First-principles data

Calculations on intermetallic Zr3Fe8Ir (space group R3m, no. 160) with r²SCAN yield a ⟨q_Bader⟩(Zr) of 1.45 e, a ⟨q_Bader⟩(Fe) of -0.38 e and a ⟨q_Bader⟩(Ir) of -1.34 e.
Calculations on Pt2GaCrO8 (space group Cmmm) (at 300 K) with r²SCAN (remark: metallic, and in good metals electrons carry most of the heat; the lattice part leaves out scattering by electrons, so may be too high) yield a lattice thermal conductivity (κl) along [100] of 27 W m-1 K-1, a lattice thermal conductivity along the b axis of 21 W m-1 K-1 and a lattice thermal conductivity along the c axis of 52 W m-1 K-1.
With r²SCAN, we obtain for Rb2La2IrO7 (space group R-3c) a number of electrons in occupied 5d states per Ir atom of 6.0, a VBM-referenced center of mass of the occupied Ir 5d partial DOS of -4.85 eV, a number of electrons in occupied 2p states per O atom of 4.9 and a VBM-referenced center of mass of the occupied O 2p partial DOS of -2.16 eV.
Calculations on C16H26Cl2N4O4Pt (space group P-1, no. 2) with r2SCAN+rVV10 yield a hole effective mass at 6° from the a axis of 1.8 m_0, a hole effective mass along a direction 24° from [1−10] of 4.2 m_0 and a hole effective mass mh* normal to the (001) plane of 39 m_0.